Within r2SCAN+SOC, NbV2Mn3 (P4/mmm) is found to have an orbital moment μL of V for spins parallel to the c axis of -0.022 μB and a vanadium orbital moment m_orb for S ∥ a of -0.022 μB.

Within DFT-HSE06, Cl6MnNa2Rb (P1) is found to have a calculated energy gap of 1.72 eV.

Within rVV10, C4H11NO2Se (Pmn21) (on the lattice of C4H11NO2S) is found to have a calculated Eg (direct) of 3.218 eV.

Within DFT-HSE06, the (100) surface of YFe4As2 (P42/mnm) (3.6 Å film) is found to have a net spin moment of 1.61 μB/atom.

Ag2BaMg2Sr (Cmmm) was studied in PET-MAD-S 1.6 (machine-learned potential), where its shear modulus (VRH average) equals 14.52 GPa, its E_VRH equals 37.55 GPa, its highest Gamma-point phonon wavenumber of the calculated cell equals 232.2 cm-1, its energy difference ΔE with respect to the Fmm2 ordered configuration equals -1.321 meV per atom, its Hill-averaged Poisson ratio equals 0.293 and its aggregate compressional wave velocity VP equals 3.302 km/s.

Ga2O7V2 (C2/c) was studied in r2SCAN+U, where its elastic modulus c44 equals 42.1 GPa, its elastic modulus c55 equals 57.2 GPa, its elastic modulus c66 equals 66.3 GPa, its elastic modulus c15 equals 22.9 GPa, its elastic modulus c25 equals 14.6 GPa and its elastic modulus c35 equals -4.1 GPa.

Within DFT-r2SCAN, LaO20Zr9 (P1) is found to have a Nv at 300 K of 7.2e+20 per cm³, a spacing between the uppermost valence band and the next one of like spin of 0.09 eV and an energy separation between the spin-up and spin-down valence-band maxima of 0.02 eV.

An ultrathin sheet of vanadium(IV) sulfide (VS2) (on the lattice of TaS2) was studied in DFT-PBEsol, where its minimum optical phonon frequency ω_min at the Γ point (imaginary modes negative) equals 78.28 cm-1.

Within rVV10, an ultrathin sheet of MoS3SeW (Cm) (3 layers) is found to have a cleavage energy Ecl of 0.49 J/m^2.

Within DFT-r2SCAN, O8SnW2 (P2/c) (at 300 K) is found to have a heat-carrier mean free path (median) of 97 nm, a median group speed of heat-conducting phonon modes of 2.5 km/s and a median relaxation time τ of the heat carriers of 31 ps.

B2CCo2Y (I4/mmm) was studied in DFT-r2SCAN (remark: metallic, and in good metals electrons carry most of the heat), where its B/G ratio equals 2.20, its speed of sound (longitudinal) equals 7.03 km/s, its transverse sound velocity equals 3.74 km/s, its average speed of sound equals 4.18 km/s, its T_Debye equals 564 K and its minimum lattice contribution to the thermal conductivity equals 1.7 W/m-K.

Within r2SCAN+rVV10, Bi2HgSn (R-3m) is found to have a reflectivity (450 nm) of 88 %, a reflectivity (550 nm) of 88 %, a reflectivity (633 nm) of 87 % and a reflectivity (650 nm) of 87 %.

CaCd2F6 (P42/mnm) was studied in DFT-HSE06, where its calculated energy gap equals 5.97 eV.

Within DFT-r2SCAN, Cu3Se3TaTe (R3m) is found to have an average electron effective mass of 1.03 m₀.

Sc6Ir5Ga (Immm) was studied in DFT-r2SCAN, where its interband contribution to ε2 at 3 eV equals 7.6 and its interband contribution to ε2 at 5 eV equals 17.

Within r2SCAN+rVV10 with HSE06 band edges, a bromine dopant on a sulfur site in Nb2PS10 (P21212) (site 4c at 0.19 0.72 0.07, in the growth that favours it most) is found to have a defect formation energy at the valence band maximum (q = +1) of 1.31 eV, a defect formation energy at the valence band maximum (q = 0) of 1.95 eV and a defect formation energy at the valence band maximum (q = -1) of 2.69 eV.

Al4Sr3Zn (Pmmn) was studied in DFT-r2SCAN, where its bare intraband plasma frequency ħω_p equals 2.37 eV, its unscreened plasma energy (minimum over polarisation directions) equals 1.28 eV, its lowest-energy plasmon equals 11.10 eV, its solar absorptance of an opaque sample equals 47 %, its luminous transmittance of a 10 nm thick film equals 22 % and its hyperbolic bandwidth equals 0.09 eV.

Within r2SCAN+rVV10 with HSE06 band edges, an oxygen dopant on a fluorine site in F12Sb2Sr (P-1) (site 2i at 0.44 0.79 0.09, in the growth that favours it most) is found to have a defect formation energy at the valence band maximum (q = 0) of 1.98 eV and a defect formation energy at the valence band maximum (q = -1) of 6.14 eV.

As3BaSr (Cmmm) was studied in r2SCAN+rVV10, where its σ_abs/V for a small spherical nanoparticle in water at λ = 400–700 nm equals 10 μm²/μm³ and its σ_abs/V for a small spherical nanoparticle in water at λ = 700–1350 nm equals 10 μm²/μm³.

Within DFT-r2SCAN, AgCu4Th (F-43m) is found to have a formation enthalpy of -0.17 eV atom⁻¹.

I41md NbAs(001) on F-43m LiZnP(110) was studied in r2SCAN+rVV10, where its minimum interfacial distance equals 2.57 Å.

C15H12Cl2O2 (P-1) was studied in r2SCAN+rVV10 shifted to the HSE06 gap, where its direct absorption onset at α = 1 μm⁻¹ equals 4.79 eV, its calculated excess of the optical onset over the energy gap equals 0.10 eV, its direct absorption onset at α = 10 μm⁻¹ equals 4.95 eV, its α_direct at λ = 589 nm equals 0.00 per μm and its ideal PCE at 0.5 μm absorber thickness (direct transitions only) equals 0.0 %.

Within DFT-r2SCAN, CaMgCu (Cmcm) is found to have a Ca 3d contribution to N(EF) in states per eV per Ca atom of 0.53 and a Cu 3d contribution to N(EF) in states per eV per Cu atom of 0.052.

Be6OTe5 (P31m) was studied in DFT-PBEsol, where its B0 equals 72 GPa.

Within DFT-r2SCAN, MoCrIr2 (P4/mmm) is found to have an interband contribution to ε2 at 3 eV of 31 and an interband contribution to ε2 at 5 eV of 10.

Within DFT-r2SCAN, NiSc3Sn2 (Pnma) is found to have a volume of 21.2 Å³ per atom.

Within r2SCAN+U+rVV10 shifted to the HSE06 gap, Fe2I8Sr (C2/m) is found to have a refractive index nb at 589 nm of 2.32, a RI at 589 nm (28° from the c axis) of 2.44 and a refractive index for 589 nm light polarised at an angle of 33° to the a-axis of 2.74.

Within DFT-HSE06, a phosphorus dopant on a silicon site in As4GeHg2Si (I-4) is found to have a charge-state transition level (0/+) referenced to the VBM of 0.09 eV and a charge-state transition level (0/+) under the CBM of 0.00 eV.

Br8PaRb2Tl (P2/m) was studied in r2SCAN+rVV10, where its mean atoms-in-molecules (AIM) basin volume for Rb equals 29.4 Å³, its mean atoms-in-molecules (AIM) basin volume for Tl equals 34.6 Å³, its mean atoms-in-molecules (AIM) basin volume for Pa equals 19.0 Å³ and its mean atoms-in-molecules (AIM) basin volume for Br equals 42.2 Å³.

N substituting for O (5-fold site) in Sr2CrNbO6 (C2/m) (1 in 18) was studied in r2SCAN+rVV10 (remark: not the ground state; doubtful: it includes the strain energy of another functional's geometry), where its substitutional energy equals 4.46 eV.

Within r2SCAN+SOC, free carriers (electrons) in boric oxide-I is found to have a Seebeck coefficient S at T = 900 K and doping concentration 1e+18 cm⁻³ of -784 μV K⁻¹, a Seebeck coefficient S at T = 900 K and doping concentration 1e+19 cm⁻³ of -586 μV K⁻¹, a Seebeck coefficient S at T = 900 K and doping concentration 1e+20 cm⁻³ of -389 μV K⁻¹ and a Seebeck coefficient S at T = 900 K and doping concentration 1e+21 cm⁻³ of -198 μV K⁻¹.

Within r2SCAN+SOC, PtS5Ta (Cmcm) (remark: The undoped crystal's own electrons and holes change the coefficient by 10 μV/K or more up to 10²⁰ per cm³ at 300 K, up to 10²¹ at 600 K and up to 10²¹ at 900 K, and the second set's often at heavier doping and lower temperature too. Those values hang on the overlap, and on giving electrons and holes the same relaxation time. r2SCAN can close a real gap. HSE06 gives these bands no gap) is found to have a thermopower S (undoped, T = 300 K) of 4 μV K⁻¹.